formula & symmetry & functional & result & expt. \\
\hline
BaNiMo2O8 & R-3 & r2SCAN+U & heat capacity Cv at 50 K 55 J/(mol K); heat capacity Cv at 100 K 118 J/(mol K); heat capacity Cv at 200 K 190 J/(mol K); heat capacity Cv at 298 K 227 J/(mol K); heat capacity Cv at 600 K 274 J/(mol K); heat capacity Cv at 1000 K 289 J/(mol K) & - \\
cobalt metal (Co) & #225 & PBEsol+DMFT & electronic specific heat coefficient Cel/T 13.01 mJ/(mol K²) & Co (P63/mmc): Sommerfeld coefficient 4.73 mJ/(mol K²) (low-temperature specific heat) \\